Task: estimate the r²SCAN result for SrNiP (space group P2_13).
Answer: elastic constant (C11) 118 GPa, elastic constant (C12) 66.6 GPa and elastic constant (C44) 48.5 GPa

Task: estimate the r2SCAN+rVV10 result for SrPb3S4 (space group Cmmm).
Answer: hole mass (along c) 0.16 m_e, hole mass (along b) 0.19 m_e and hole mass (along a) 0.19 m_e

Task: estimate the r²SCAN result for Mn3CrS6 (space group R-3) (300 K).
Answer: frequency below which heat is carried (50%) 61 cm-1 and frequency below which heat is carried (90%) 154 cm-1

Q: What does r2SCAN+rVV10 with HSE06 band edges give for Cu2CdSiTe4(110) deposited on BAs(110)?
A: The valence offset (film less substrate) is 0.0888 eV and the conduction offset (film less substrate) is -0.526 eV.

Q: What does r2SCAN+SOC give for Ti2CoB2 (space group Cmmm)?
A: The orbital moments (spins along a, Ti) is -0.007 μB, the orbital moments (spins along a, Co) is 0.045 μB, the orbital moments (spins along b, Ti) is -0.005 μB and the orbital moments (spins along b, Co) is 0.046 μB.

Q: What does r2SCAN+U shifted to the HSE06 gap give for LiUGeO5 (space group C2/c)?
A: The onset of direct absorption at 1 per μm is 5.12 eV, the calculated onset above band gap is 1.18 eV, the onset of direct absorption at 10 per μm is 5.44 eV, the direct absorption at 589 nm is 0.00 per μm and the efficiency of an ideal solar cell 0.5 μm thick by direct absorption is 0.0 %.

Q: What does PET-OMAD-S (machine-learned potential) give for HfPtGa (space group P-6m2)?
A: The lowest optical phonon at the zone centre (negative if imaginary) is 84.87 cm⁻¹.

Q: What does HSE06 give for Ag2FeTeO6 (space group R-3)?
A: The sizes of the largest moments within atomic spheres (Fe) is 4.08 μB, the sizes of the largest moments within atomic spheres (Ag) is 0.20 μB and the sizes of the largest moments within atomic spheres (O) is 0.20 μB.

Q: What does r²SCAN give for Ag3SBr (space group Cmcm)?
A: The volume is 22.5 Å³ per atom.

Task: estimate the r²SCAN result for Y5Sn3 (space group P63/mcm).
Answer: elastic constant (C11) 146 GPa, elastic constant (C12) 43.3 GPa, elastic constant (C13) 28.2 GPa, elastic constant (C33) 109 GPa and elastic constant (C44) 45.1 GPa

Q: What does r²SCAN give for Zr3NbZn2 (space group P4/mmm)?
A: The field gradient Vzz (Nb) is 6.11 ×10²¹ V/m², the field gradient's asymmetry (Nb) is 0.00, the quadrupole coupling size (Nb) is 47.3 MHz, the highest NQR line (Nb) is 7.88 MHz, the field gradient Vzz (Zn) is -0.84 ×10²¹ V/m² and the field gradient's asymmetry (Zn) is 0.00.

Q: What does r²SCAN give for Mg4Ag3Zn2 (space group C2/m)?
A: The elastic constant (C46) is -24.1 GPa.

Task: estimate the MACE-MPA-0 (machine-learned potential) result for Sr3PtO4 (space group I4/mmm).
Answer: lowest optical phonon at the zone centre (negative if imaginary) -54.02 cm⁻¹

Q: What does HSE06 give for B on C's site next to Mg on Si's site in 4H-SiC (space group P63mc) (remark: B_C–Mg_Si can rearrange into a lower defect)?
A: The binding energy (positive if they attract) (B_C(-1) + Mg_Si(0) → B_C–Mg_Si(-1)) is 1.32 eV, the binding energy (positive if they attract) (B_C(-1) + Mg_Si(-1) → B_C–Mg_Si(-2)) is 0.14 eV and the binding energy (positive if they attract) (B_C(-1) + Mg_Si(-2) → B_C–Mg_Si(-3)) is -1.76 eV.

Q: What does r²SCAN give for Ba5CuC2O2 (space group Cmcm)?
A: The density is 4.38 g/cm³, the energy above competing phases is 131 meV/atom, the cohesive energy is 4.53 eV/atom and the states at Fermi level is 0.09 per eV per atom.

Q: What does r²SCAN give for YPSe (space group Pnma)?
A: The nearest neighbours (P–P) is 2.36 Å and the nearest neighbours (Y–Se) is 2.90 Å.

In experiments on As2S5 (amorphous), the formation enthalpy is -146 kJ/mol, or -0.216 eV/atom (298.15 K).
Q: What does the RPA on formation and cohesion (on r2SCAN's orbitals) give for As2S5 (space group Fdd2)?
A: The cohesive energy by the RPA is 2.86 eV per atom and the formation energy by the RPA is -0.10 eV per atom.

Task: estimate the r²SCAN result for W2Si (space group Fddd).
Answer: calculated band gap with spin-orbit coupling 0.00 eV

Task: estimate the G0W0+BSE result for Ca2Y4SO7 (space group R3m).
Answer: binding energy of the lowest direct exciton 0.652 eV and refractive index at 589 nm with excitons 1.968

Q: What does r²SCAN give for InGa6P5As2 (space group R3m) (-1.5% uniaxial strain along [11-20])?
A: The lowest optical phonon at the zone centre (negative if imaginary) is 35.80 cm⁻¹.

Q: What does r2SCAN+rVV10 give for the (001) surface of Ba8IrO2 (space group C2/m) (ending in O over Ba)?
A: The work function is 2.48 eV.

Task: estimate the r2SCAN+rVV10 result for GdCCl (space group C2/m).
Answer: states at the Fermi level per eV per atom of its element (Gd 5d) 0.44, states at the Fermi level per eV per atom of its element (Gd 4f) 0.063, states at the Fermi level per eV per atom of its element (C 2p) 0.20 and states at the Fermi level per eV per atom of its element (Cl 3p) 0.031

Task: estimate the r2SCAN+rVV10 result for the (11-2) facet of Tl5Hg2Te5 (space group C2/m).
Answer: surface energy 0.37 J/m²

Task: estimate the r2SCAN+SOC result for YMnInTe3 (space group Cmcm).
Answer: magnetic anisotropy constant 0.024 MJ/m³ and magnetic anisotropy energy 0.028 meV per magnetic atom

Q: What does r²SCAN give for Sc12Ni5Sn (space group Immm)?
A: The mean Bader basin volume (Sc) is 15.1 Å³, the mean Bader basin volume (Ni) is 26.5 Å³ and the mean Bader basin volume (Sn) is 41.7 Å³.

Q: What does r²SCAN give for the (010) facet of Zn4MnS5 (space group Cm) (Zn4MnS5 termination above Zn4MnS5, from the bulk band edges)?
A: The surface electron affinity is 3.54 eV.

Q: What does r2SCAN+rVV10 give for FrRb2Au3Sb2 (space group R-3m)?
A: The calculated least direct gap is 1.33 eV, the calculated band gap with spin-orbit coupling is 1.14 eV and the calculated least direct gap with spin-orbit coupling is 1.31 eV.

Task: estimate the r2SCAN+rVV10 result for RbFeNbTe3 (space group P2_1/m).
Answer: states at the Fermi level per eV per atom of its element (Fe 3d) 0.044, states at the Fermi level per eV per atom of its element (Nb 4d) 0.14, states at the Fermi level per eV per atom of its element (Te 5s) 0.00 and states at the Fermi level per eV per atom of its element (Te 5p) 0.046

Task: estimate the HSE06+SOC result for the AlxGa1−xAs (x = 0.5625)/AlAs heterojunction grown on AlAs0.8125P0.1875(001).
Answer: electron barrier from the first layer into the second -0.244 eV, hole barrier from the first layer into the second 0.263 eV, calculated first layer's gap 1.918 eV and calculated second layer's gap 1.936 eV

Q: What does r²SCAN give for CoRhPd (space group Cmcm)?
A: The field gradient Vzz (Co) is -2.60 ×10²¹ V/m², the field gradient's asymmetry (Co) is 0.53, the quadrupole coupling size (Co) is 26.4 MHz, the highest NQR line (Co) is 5.49 MHz, the field gradient Vzz (Rh) is 2.73 ×10²¹ V/m² and the field gradient's asymmetry (Rh) is 0.56.

Q: What does r²SCAN give for Pt2AgIn (space group P4/mmm)?
A: The plasma frequency is 4.63 eV, the rms Fermi velocity is 7.47 ×10⁵ m/s, the resistivity times mean free path is 18.2 ×10⁻¹⁶ Ω m², the lowest plasma frequency is 4.14 eV, the highest plasma frequency is 5.48 eV and the resistivity times mean free path along best axis is 13.9 ×10⁻¹⁶ Ω m².

Q: What does r2SCAN+rVV10 give for the (100) facet of NaCl-type SrSe?
A: The surface energy is 0.51 J/m².